[DFT (r2SCAN)] Ni6GaSi [P4/mmm, no. 123]: conventional cell volume = 85.92 Å³, number of atoms in the cell = 8
[DFT (r2SCAN)] Mg2InSbN4 [Pmn21]: conventional cell volume = 222.6 Å³, number of formula units Z = 2